Calculated properties

r²SCAN+rVV10 gives NiIn₂Se₄ (No. 1) (at 300 kelvin) a κL along a of 1.9 W m-1 K-1, a κL along b of 2.0 W m-1 K-1 and a lattice thermal conductivity along [001] of 2.2 W m-1 K-1.